First-principles data

Zr2Co3 intermetallic (Cmce) / r²SCAN / closest Co–Co contact distance 2.32 angstrom / first-neighbor distance r(Zr–Co) 2.64 angstrom
Ag2CuPSe4 (110) surface (I-4), terminated by Se over AgP and, on the other side, terminated by Se over AgCu / r²SCAN / average surface energy of the two slab faces 0.38 J/m² / average tensile surface stress (τ11 + τ22)/2 1.0 N/m
Sr5Mo2P7 (strontium molybdenum phosphide) (P-1) / HSE / calculated E_gap 1.01 eV
PrNdNb2O8 (praseodymium neodymium niobium oxide) (I-4) / r²SCAN (remark: 4f levels left out) / E above hull 1 meV/atom / calculated density 6.06 g/cm^3